Computed values

Q: What does HSE give for La₂Ru₂GeSi in No. 99?
A: The volume of the unit cell is 131.0 Å³ and the number of formula units Z is 1.

Q: What does r2SCAN+rVV10 give for Bi3O3SF in P4/nmm?
A: The volume of the unit cell is 260.5 Å³ and the number of formula units Z is 2.

Q: What does r²SCAN give for SrTeF₆ in No. 12?
A: The volume of the unit cell (Z = 2) is 361.9 Å³.

Task: estimate the r²SCAN result for Ag₂Ga₁₀Sn in No. 69.
Answer: volume of the unit cell (52 atoms) 996.3 Å³ and volume per atom 19.16 Å³

Q: What does r²SCAN give for LiNi3O4 in Pm-3m?
A: The volume of the unit cell (8 atoms) is 67.68 Å³ and the volume per atom is 8.460 Å³.

Task: estimate the r²SCAN result for Na15Pt8InH16F64 in C2.
Answer: volume of the unit cell 2425 Å³, number of formula units Z 2 and volume per atom 11.66 Å³

Q: What does PET-OMAD-S (machine-learned potential) give for Cd₄Zn₄S₇Se in No. 156?
A: The volume of the unit cell (16 atoms) is 356.3 Å³ and the volume per atom is 22.27 Å³.

Task: estimate the r2SCAN+rVV10 result for CsRb₂I₆Br in No. 8.
Answer: volume of the unit cell (20 atoms) 875.4 Å³

Task: estimate the r²SCAN result for cubic antiperovskite Mn₃InN.
Answer: volume of the unit cell (5 atoms) 68.75 Å³ and volume per atom 13.75 Å³

Task: estimate the r²SCAN result for InSn₃ in No. 115.
Answer: volume of the unit cell 141.4 Å³ and number of formula units Z 1

Q: What does optB88-vdW give for Li in Im-3m?
A: The volume of the unit cell (2 atoms) is 39.64 Å³ and the volume per atom is 19.82 Å³.

Q: What does HSE03 give for Nb₂Cr₃Co in No. 166?
A: The volume of the unit cell (hexagonal axes, 18 atoms) is 237.2 Å³.

Q: What does MACE-MPA-0 (machine-learned potential) give for ZrTiN in No. 31?
A: The volume of the unit cell is 85.66 Å³ and the number of atoms in the cell is 6.

Q: What does r2SCAN+rVV10 give for Na₂Ga₂GeS₆ in No. 43?
A: The volume of the unit cell is 2039 Å³ and the number of formula units Z is 8.

Q: What does r2SCAN+rVV10 give for RuAu₃P₃ in No. 11?
A: The volume of the unit cell is 1146 Å³ and the number of formula units Z is 10.

Q: What does HSE give for CaGeO₃ perovskite in No. 62?
A: The volume of the unit cell is 206.6 Å³ and the number of atoms in the cell is 20.

Q: What does optB88-vdW give for Hf₂IrRhAs₂ in No. 115?
A: The volume of the unit cell (6 atoms) is 115.3 Å³.

Task: estimate the GGA-PBEsol result for TiNbC₂ in No. 166.
Answer: volume of the unit cell (hexagonal axes) 125.6 Å³ and number of formula units Z 3

Task: estimate the r2SCAN+rVV10 result for RbAgO in No. 139.
Answer: volume of the unit cell 568.3 Å³ and number of atoms in the cell 24

Q: What does DFT-LDA give for YTlGeBr6 in P312?
A: The volume of the unit cell (9 atoms) is 289.2 Å³ and the volume per atom is 32.13 Å³.

Q: What does r2SCAN+rVV10 give for ZnPbP₂ in No. 122?
A: The volume of the unit cell is 377.1 Å³ and the number of formula units Z is 4.

Q: What does r²SCAN give for Ce₂Ni₅Zn₂ in No. 166?
A: The volume of the unit cell (hexagonal axes) is 802.4 Å³ and the number of atoms in the cell is 54.

Q: What does MACE-MPA-0+D3(BJ) (machine-learned potential) give for Cu₂GaAlTe₂Se₂ in No. 5?
A: The volume of the unit cell (16 atoms) is 387.7 Å³.

Task: estimate the DFT-LDA result for GaN in P63/mmc.
Answer: volume of the unit cell (4 atoms) 61.50 Å³

Task: estimate the r2SCAN+rVV10 result for NiTiTe4 in P-3m1.
Answer: volume of the unit cell (Z = 8) 1202 Å³ and volume per atom 25.05 Å³

Q: What does GGA-PBEsol give for Ni₃Al₂Bi in No. 187?
A: The volume of the unit cell is 92.81 Å³ and the number of formula units Z is 1.

Q: What does GGA-PBEsol give for La2Pd5Pt7Sb2 in Fmm2?
A: The volume of the unit cell is 1093 Å³, the number of atoms in the cell is 64 and the volume per atom is 17.08 Å³.

Q: What does r²SCAN give for La3MgFe8 in R3m?
A: The volume of the unit cell (hexagonal axes, 36 atoms) is 614.2 Å³ and the volume per atom is 17.06 Å³.

Q: What does r²SCAN give for Ga5Sb3Se3 in Pmm2?
A: The volume of the unit cell (Z = 1) is 309.7 Å³.

Task: estimate the r²SCAN result for Si2GeSn in P3m1.
Answer: volume of the unit cell (4 atoms) 96.68 Å³

Q: What does r²SCAN give for ScIr3B in Pm-3m?
A: The volume of the unit cell (5 atoms) is 69.80 Å³.

Q: What does SevenNet-0 (machine-learned potential) give for Nb₆C₅As in No. 162?
A: The volume of the unit cell is 151.8 Å³, the number of formula units Z is 1 and the volume per atom is 12.65 Å³.